Simulation summary

DFT-r2SCAN gives Ti6FeP2 (P-62m, hexagonal) a magnetic moment per atom of 0.00 μB/atom.
HSE06 + SOC predicts that electrons in YCuZnAs2 (P3m1, trigonal) has a maximum S²σ/τ at 300 K for abs(S) ≥ 100 μV/K of 12 ×10¹⁰ W/(m K² s).
r²SCAN+rVV10 gives AgCuSnTe3 (P21/m, monoclinic) a width of the hyperbolic energy window of 0.00 eV, a CIELAB chroma C*ab of 10, a L* colour parameter of 72, a CIELAB red–green component of 5, a CIELAB b* of -8 and a lowest of the three principal plasma energies of 2.95 eV.
r²SCAN with HSE06's shift gives melt-quenched amorphous ITZO (Zn:In:Sn = 50:40:10) (remark: a learned potential made the glass) a refractive index (633 nm) of 2.128.